Formula, Symmetry, Case, Method, Remark, Result
Mo2Se, P-3m1, on the lattice of Bi2Se, HSE06, -, calculated electronic band gap 0.00 eV
1L antimonene supported on Cu₃Au(111), -, -, r2SCAN+rVV10, -, unrelaxed W_sep 1.16 J/m2; height of the monolayer above the substrate surface 2.41 Å; WF of the contact 4.85 eV; vacuum level with the sheet relative to that without it -0.610 eV
BaAgSbSe₃, "C2/c, #15", -, r2SCAN+rVV10 shifted to the HSE06 gap, -, "refractive index at 589 nm for light polarized along b 3.16; principal index of refraction at λ = 589 nm with vibration direction 8° from c 3.24; refractive index (589 nm, nearly ⊥ bc plane) 3.57"
BaSn3O4, P-62c, "(11-20) surface, ending in half a plane of Sn over half a plane of O, half a plane of Sn and BaO, from the bulk band edges", HSE06, -, conduction band minimum below the vacuum level 1.86 eV
BaCaNi, C2/m, -, r2SCAN+rVV10, -, distance to the convex hull 59 meV/atom; atomization energy per atom 3.12 eV per atom; density 3.81 g cm⁻³
Au₃Cd intermetallic, "I4/mmm, #139", under uniaxial strain of -1% in the [110] direction, r2SCAN, -, mean ε_trans 0.404 %
C₈H₇BrN₄, "Pca2₁, #29", -, r2SCAN+rVV10, -, V/N 10.7 Å³ per atom
K₃VO₃S, "P2₁/m, #11", F-for-S substitution (F_S), r2SCAN with HSE06 band edges, -, number of unpaired electrons per defect of charge +1 0.00; number of unpaired electrons per defect of charge 0 1; number of unpaired electrons per defect of charge -1 0.00
Mo₂Si₂O₇, "P2₁/c, #14", -, r2SCAN+U, -, density 4.81 g cm⁻³; formation energy with respect to competing phases 45 meV/atom
amorphous Si30C17N5H48 (ρ = 2.214 g/cm³), -, -, r2SCAN with HSE06's shift, a learned potential made the glass; this method failed a lab check: refractive index, refractive index at 633 nm 2.261
ordered Ta₂Ge₀.₅Si₀.₅, "P4/mcc, #124", -, r2SCAN, "metallic, and in good metals electrons carry most of the heat", K/G 1.97; longitudinal wave speed c_L 5.16 km s⁻¹; shear sound velocity 2.84 km s⁻¹; average sound velocity 3.16 km s⁻¹; Debye temperature T_D 371 K; theoretical minimum κ_L 0.93 W/m·K
Mg₃Pt₂In₂ intermetallic, "R3̄m, #166", -, optPBE-vdW, -, V/N 19.8 Å³ per atom
germanium-I, -, "H substitutional (H_Ge), at the defect's most favorable μ limit", r2SCAN with HSE06 band edges, further charges may be stable, formation energy with the Fermi level at midgap 3.06 eV
cesium calcium cerium sulfide Cs₂CaCe₂S₆, "C2/m, #12", -, r2SCAN+rVV10, -, calculated direct gap E_g^dir 1.54 eV
Mn₆FeCo intermetallic, "P4/mmm, #123", -, r2SCAN, -, linear strain along a (%) per 1% increase in volume 0.34; percentage change in lattice constant c for a volume change of 1% 0.32
La3Nb2N6, I4/mmm, -, r2SCAN, -, interband part of Im ε(ω) at a photon energy of 3 eV 6.1; interband part of Im ε(ω) at a photon energy of 5 eV 8.7
ScCuSi, P-62m, "Cu and Si on each other's sites, charge: 0", r2SCAN, -, antisite pair formation energy (nearby sites) 1.39 eV
La₂Pd₃AgZn₄ intermetallic, "P4̄m2, #115", -, r2SCAN, -, electric field gradient V_zz at La 2.67 ×10²¹ V/m²; η of the EFG at La 0.39; absolute value of eQV_zz/h at the lanthanum nucleus 13.3 MHz; highest-frequency La NQR line 2.80 MHz; electric field gradient V_zz at Ag 3.35 ×10²¹ V/m²; η of the EFG at Ag 0.00
Ba₅Ag₄Zn intermetallic, "P4/mmm, #123", -, r2SCAN, -, "plasma frequency ω_p 3.70 eV; Fermi-surface rms average of v_F 4.42 ×10⁵ m/s; product of electrical resistivity ρ and carrier mean free path λ 17.3 ×10⁻¹⁶ Ω m²; ω_p,min 3.61 eV; highest plasma frequency ω_p in any direction 3.87 eV; ρλ along the most favorable axis 16.2 ×10⁻¹⁶ Ω m²"
HfO2, -, "Cr migration by the interstitial mechanism, polar orthorhombic, charge 0, unpaired electrons: 2", CCSD(T) embedded in RPA+, "If the spin changes on the way, to 4 unpaired electrons, the barrier in r2SCAN could be as low as 1.75 eV; If the spin changes on the way, to 4 unpaired electrons, the barrier in HSE06 could be as low as 1.60 eV; The program warned of embedding_open_shell_cut; this method missed its lab check", migration barrier along [0 0 1] 2.50 eV
C₉H₁₅NO₇S, "P1, #1", -, r2SCAN+rVV10, -, C11 29.5 GPa; C12 5.0 GPa; C13 2.8 GPa; C22 27.9 GPa; C23 16.6 GPa; C33 30.5 GPa
Li3Mn4CoNi4Ge4, P-43m, -, r2SCAN, -, total magnetic moment per atom 1.12 Bohr magnetons per atom
ZnPtTeO₆, "P3̄1c, #163", temperature: 300 K, r2SCAN, -, third-order force as a percentage of the second-order force for classical thermal displacements 12; percentage of the inverse lifetime of heat-carrying phonons due to four-phonon collisions 8; Wigner coherence term as a percentage of total κ_L 3
La₃ONS₂, "C2/m, #12", C-for-O substitution (C_O), r2SCAN with HSE06 band edges, further charges may be stable, ε(1-/2-) − E_v 2.31 eV; E_c − ε(1-/2-) 0.61 eV